Hole transport in LiNbF6 (lithium niobium fluoride) in R-3, #148 was studied in HSE06 + SOC (remark: The holes are so heavy that they may hop rather than move in bands, which the calculation assumes), where its thermopower at 900 K for a doping level of 1e+18 cm⁻³ equals 952 μV/K, its thermopower at 900 K for a doping level of 1e+19 cm⁻³ equals 754 μV/K, its thermopower at 900 K for a doping level of 1e+20 cm⁻³ equals 555 μV/K and its thermopower at 900 K for a doping level of 1e+21 cm⁻³ equals 357 μV/K.
CB electrons in Ca2(PO4)Cl in Pbcm, #57 was studied in r2SCAN + SOC, where its thermopower at room temperature for a doping level of 1e+18 cm⁻³ equals -418 μV/K, its thermopower at room temperature for a doping level of 1e+19 cm⁻³ equals -226 μV/K, its thermopower at room temperature for a doping level of 1e+20 cm⁻³ equals -77 μV/K and its thermopower at room temperature for a doping level of 1e+21 cm⁻³ equals -23 μV/K.
Within r2SCAN+rVV10, Sr2CaAs2 (strontium calcium arsenide) in P-3m1, #164 is found to have an elastic stiffness constant C11 of 67.3 GPa, an elastic stiffness constant C12 of 38.5 GPa, an elastic stiffness constant C13 of 28.7 GPa, an elastic stiffness constant C33 of 50.6 GPa, an elastic stiffness constant C44 of 29.9 GPa and an elastic stiffness constant C14 of -11.9 GPa.
Within r2SCAN meta-GGA, the Cu-Au-Ga compound Cu8Au2Ga in P-1, #2 is found to have a cell volume per atom of 12.9 Å3/atom.
Within r2SCAN+D3(BJ)-ATM, the (10-10) surface of TiCu2 in P6/mmm (14.5 Å film) is found to have a N(E) within ~0.2 eV of E_F of 0.741 states/eV per atom.
CaGa2I8 (calcium gallium iodide) in C2/m, #12 was studied in r2SCAN+rVV10 shifted to the HSE06 gap, where its n_∞ equals 2.00, its optical dielectric constant equals 4.01, its n(589 nm) equals 2.09, its long-wavelength Δn equals 0.053, its birefringence Δn at 589 nm equals 0.059 and its ν_d equals 15.
BaCuO2(O2) in P-1, #2 was studied in r2SCAN meta-GGA, where its √⟨u_a²⟩ of Ba at 298 K equals 0.099 angstrom, its root mean square displacement (RMSD) of Ba along the crystallographic b axis at 298 K equals 0.097 angstrom, its √⟨u_c²⟩ of Ba at 298 K equals 0.113 angstrom, its √⟨u_a²⟩ of Cu at 298 K equals 0.110 angstrom, its root mean square displacement (RMSD) of Cu along the crystallographic b axis at 298 K equals 0.088 angstrom and its √⟨u_c²⟩ of Cu at 298 K equals 0.104 angstrom.
Within r2SCAN+rVV10 shifted to the HSE06 gap, H3BO3 in P3_2, #145 is found to have a n_∞ of 1.47, an optical dielectric constant of 2.15, a n(589 nm) of 1.47, a long-wavelength Δn of 0.121, a birefringence Δn at 589 nm of 0.124 and a ν_d of 93. When H3BO3 (sassolite, P-1) is measured, the size of the birefringence is 0.119. When H3BO3 (triclinic, P-1) is measured, the refractive index is 1.461 (at 589 nm, middle principal value, 298 K).
Within r2SCAN meta-GGA, the Sc-Fe-Ga compound Sc4FeGa12 in Im-3m, #229 is found to have a volume dependence of the magnetic moment, ∂ln m/∂ln V of 1.41 and a bulk modulus (K) of 91.9 GPa.
SnTaS2 (tin tantalum sulfide) in P6_3/mmc, #194 was studied in HSE06 hybrid DFT, where its calculated fundamental gap including spin–orbit effects equals 0.00 eV. Experiment gives it a band gap of 0 eV (a metal, no gap).
a Ta (110)/SnO2 (100) Schottky contact was studied in r2SCAN+rVV10 with HSE06 band edges (remark: this method failed a lab check: a barrier's change between two metals on one substrate), where its barrier height Φ_Bn equals -0.56 eV and its barrier height Φ_Bp equals 3.41 eV.
Within r2SCAN shifted to the HSE06 gap, Y4Zr3O12 in P1 is found to have a n_∞ of 1.99, an optical dielectric constant of 3.98, a n(589 nm) of 2.03, a long-wavelength Δn of 0.042, a birefringence Δn at 589 nm of 0.046 and a ν_d of 44.
Cu3PSe4 (010)/Rb2HgO2 (101) was studied in r2SCAN+rVV10, where its work of interfacial separation equals 0.265 J/m², its minimum interfacial distance equals 3.29 angstrom and its interface dipole potential equals 1.13 eV.
Within r2SCAN+U+rVV10, a (0001) slab of CuMn2O6 (copper manganese oxide) in P-31m, #162 is found to have a WF of 7.44 eV.
Within DFT (PBEsol), SrHN in I4mm, #107 is found to have a cell volume per atom of 13.9 Å3/atom.
Ni2FeSbO6 in R3, #146 (at 600 K) was studied in r2SCAN+U, where its 3rd-order/2nd-order force ratio in percent for thermal displacements with classical statistics equals 21, its percentage contribution of four-phonon processes to the scattering of heat-carrying phonons equals 6 and its percent of lattice heat conduction due to interband phonon tunneling equals 7.
BaAsF in Cmcm was studied in r2SCAN meta-GGA, where its calculated band-gap energy equals 0.00 eV.
A (110) slab of Bi3SnS6 (bismuth tin sulfide) in Cmc2_1, #36 was studied in r2SCAN+rVV10, where its surface energy σ equals 0.44 J/m².
CsPbGaF6 (cesium lead gallium fluoride) in P312, #149 was studied in r2SCAN meta-GGA, where its in-plane (ab) hole effective mass equals 4.5 m_e.
Within r2SCAN+rVV10, Pd5Te3 (palladium telluride) in C222_1, #20 is found to have a net magnetization of 0.00 Bohr magnetons per atom.
Within r2SCAN+rVV10, the (100) surface of Ba4Ga4SnSe12 in P-421c (ending in Se over Ga and BaSe) is found to have an occupied surface-state energy relative to the VBM of 0.20 eV and an average surface stress (f_xx + f_yy)/2 (positive in tension) of 0.3 N/m.
Within r2SCAN meta-GGA, Ca3ScHf2As6 (calcium scandium hafnium arsenide) in C2/m, #12 is found to have an electron occupation of the 3d subshell per scandium atom of 1.7, an electron occupation of the 5d subshell per hafnium atom of 2.7, an electron occupation of the 4s subshell per arsenic atom of 1.7, an As 4s-band center vs. E_F (occupied states) of -10.09 eV, an electron occupation of the 4p subshell per arsenic atom of 4.3 and an As 4p-band center vs. E_F (occupied states) of -1.97 eV.
Sr3Lu4O9 (strontium lutetium oxide) in R32, #155 was studied in HSE06 hybrid DFT, where its calculated minimum direct energy gap equals 4.71 eV, its calculated fundamental gap including spin–orbit effects equals 4.67 eV and its calculated direct band gap with SOC equals 4.67 eV.
A (111) slab of Sc2GaAs (scandium gallium arsenide) in Cmcm, #63 was studied in r2SCAN meta-GGA, where its WF equals 4.01 eV.